TiMnCoPt in Pmmm
functional: DFT-r2SCAN
remark: metallic, and in good metals electrons carry most of the heat
bulk-to-shear modulus ratio: 2.30
longitudinal sound velocity v<sub>L</sub>: 4.92 km/s
transverse wave speed c<sub>T</sub>: 2.58 km/s
Debye-averaged speed of sound: 2.89 km/s
T<sub>Debye</sub>: 358 K
minimum lattice thermal conductivity κ<sub>min</sub>: 0.97 W/m-K

tetragonal Cu<sub>2</sub>ZnAlSe<sub>4</sub> in I-42m, tetragonal
functional: DFT-r2SCAN
remark: metallic, and in good metals electrons carry most of the heat
bulk-to-shear modulus ratio: 2.99
longitudinal sound velocity v<sub>L</sub>: 4.44 km/s
transverse wave speed c<sub>T</sub>: 2.14 km/s
Debye-averaged speed of sound: 2.40 km/s
T<sub>Debye</sub>: 257 K
minimum lattice thermal conductivity κ<sub>min</sub>: 0.63 W/m-K

monoclinic ZrVSe<sub>4</sub> in C2/m, monoclinic
functional: r2SCAN+rVV10
remark: metallic, and in good metals electrons carry most of the heat
bulk-to-shear modulus ratio: 1.73
longitudinal sound velocity v<sub>L</sub>: 3.37 km/s
transverse wave speed c<sub>T</sub>: 1.93 km/s
Debye-averaged speed of sound: 2.14 km/s
T<sub>Debye</sub>: 224 K
minimum lattice thermal conductivity κ<sub>min</sub>: 0.50 W/m-K

hexagonal Co<sub>2</sub>AsTe<sub>2</sub> in P6<sub>3</sub>/mmc, hexagonal
functional: r2SCAN+rVV10
remark: metallic, and in good metals electrons carry most of the heat
bulk-to-shear modulus ratio: 1.95
longitudinal sound velocity v<sub>L</sub>: 3.54 km/s
transverse wave speed c<sub>T</sub>: 1.95 km/s
Debye-averaged speed of sound: 2.18 km/s
T<sub>Debye</sub>: 243 K
minimum lattice thermal conductivity κ<sub>min</sub>: 0.58 W/m-K